DFT results

crystal  space group  system  method  remark  result
Mg3Fe2O7  Cmc21  -  r²SCAN+U and HSE06  -  second-order elastic constant C11 287 GPa; second-order elastic constant C12 93.7 GPa; second-order elastic constant C13 116 GPa; second-order elastic constant C22 280 GPa; second-order elastic constant C23 88.8 GPa; second-order elastic constant C33 279 GPa
HfRhSn  #216  -  r2SCAN meta-GGA  -  ε2^inter(3 eV) 25; ε2^inter(5 eV) 13
Ag₂InAlSe₄  #82  temperature: 300 K  r²SCAN+rVV10  -  frequency ω at which the normalized cumulative κL of 100 nm grains reaches 50% 35 cm-1; frequency ω at which the normalized cumulative κL of 100 nm grains reaches 90% 92 cm-1
Sc₂IrBiO₈  #65  neutral Fᵢ center, vs. pure elements, 24 atoms/cell  BEEF-vdW  not the ground state; doubtful: it includes the strain energy of another functional's geometry  formation energy -0.40 eV
Sc₆AlTe₂  #189  -  r2SCAN meta-GGA  -  second-order elastic constant C11 129 GPa; second-order elastic constant C12 56.9 GPa; second-order elastic constant C13 45.5 GPa; second-order elastic constant C33 98.8 GPa; second-order elastic constant C44 53.4 GPa
ZrNbTi₂N₄  #25  -  r2SCAN meta-GGA  -  dimensionless electron–phonon coupling λel-ph 0.605; mean free path le of conduction electrons at 300 K 3.890 nm
Mg₂Hg₂SF₆  #227  -  r2SCAN meta-GGA  -  asymmetry parameter η of the F EFG tensor 0.18
La₂PtCuZn₄  #38  -  r2SCAN meta-GGA  -  worst-axis ρ0λ 26.6 ×10⁻¹⁶ Ω m²
Ca₂AgAuSb₂  #6  -  r²SCAN+rVV10  -  per-atom electron population of the occupied Sb(5p) states 4.4; mean energy of the filled antimony 5p states measured from the Fermi level -2.98 eV
LaHfPd2  P4/mmm  -  r2SCAN meta-GGA  -  average Bader volume of La 23.0 Å^3; average Bader volume of Hf 13.7 Å^3; average Bader volume of Pd 24.0 Å^3
Na₂AgF₄  #14  -  r2SCAN meta-GGA  -  per-axis rms displacement of Na atoms from equilibrium at 0 K 0.066 Å; per-axis rms displacement of Ag atoms from equilibrium at 0 K 0.042 Å; per-axis rms displacement of F atoms from equilibrium at 0 K 0.068 Å
non-crystalline Zn₀.₇₈In₀.₁₄Sn₀.₀₈O₁.₁₅  -  -  r²SCAN+rVV10  a learned potential made the glass  mean Born effective charge of indium 3.17 e; mean Born effective charge of oxygen -2.08 e; mean Born effective charge of tin 3.84 e; mean Born effective charge of zinc 2.11 e
skippenite (Bi₂TeSe₂)  #166  N(Se) center  r²SCAN+rVV10 with HSE06 band edges  -  trap level Et − Ev (3+/-) 0.18 eV; trap depth Ec − Et (3+/-) 1.01 eV
Ti3Sn  Pm-3m  -  r²SCAN with spin–orbit coupling  -  titanium orbital moment m_orb for S ∥ a -0.014 μB; tin orbital moment m_orb for S ∥ a -0.002 μB
NaBaSF  P4/nmm  +2.4% uniaxial strain along [001]  HSE06 hybrid DFT  -  calculated band gap 4.27 eV
BaSnF₆ (barium hexafluorostannate)  #148  -  HSE06 hybrid DFT  -  calculated direct gap Eg^dir 7.92 eV; calculated band-gap energy (incl. SOC) 7.87 eV